U-Ir compound UIr₂ in Fd3̄m, no. 227 by DFT (PBEsol) → magnetic moment 1.04 μB per formula unit
Pd-Pt-Ag compound PdPt₄Ag in P4/mmm, no. 123 by DFT (r2SCAN) → net moment per formula unit 0.74 μB
Th-Rh compound Th₅Rh₂ in C2/c, no. 15 by DFT (r2SCAN) → magnetic moment 0.00 μB/formula unit
RbTiSe₂ (rubidium titanium selenide) in C2/c, no. 15 by hybrid DFT (HSE06) (remark: other calculations of this phase find no net moment) → net magnetic moment 1.0 μB/formula unit
Mn2SiO5 in Pnnm by DFT (r2SCAN) → magnetic moment per formula unit 0.00 μB
Co₄Ga₃Ge (cobalt gallium germanide) in R3̄m, no. 166 by hybrid DFT (HSE06) (remark: other calculations of this phase find no net moment) → net magnetic moment per formula unit 3.20 μB
Zr-Fe compound ZrFe₃ in R3̄m, no. 166 by DFT (r2SCAN) → total magnetic moment 5.99 μB/formula unit
NpOSe in P4/nmm, no. 129 by DFT (r2SCAN) → magnetic moment 3.00 μB per formula unit
TaPtCoZn in F-43m by BLYP (remark: not the ground state) → total spin moment 1.33 μB/formula unit
Hf-Cu-Cd compound Hf₂CuCd in P4mm, no. 99 by DFT (r2SCAN) → total magnetic moment 0.00 μB/formula unit
LiBiCl₄ (lithium bismuth chloride) in Cmmm, no. 65 by r²SCAN+rVV10 → magnetic moment 0.00 μB/formula unit
AgMn₂InTe₄ (silver manganese indium telluride) in I4̄2m, no. 121 by HISS → total spin moment 0.00 μB/formula unit
NiZn20Si19P40 in P1 by DFT (r2SCAN) → net magnetic moment 2.04 μB/formula unit
CsRbV₂F₁₀ (cesium rubidium vanadium fluoride) in Pmc2₁, no. 26 by DFT (r2SCAN) → magnetic moment per formula unit 0.00 μB
BaTa2O6 in P63/mcm by DFT (r2SCAN) → magnetic moment 0.00 μB per formula unit
Hf2ZrMn9 in R-3m by DFT (r2SCAN) → net moment 0.00 μB per formula unit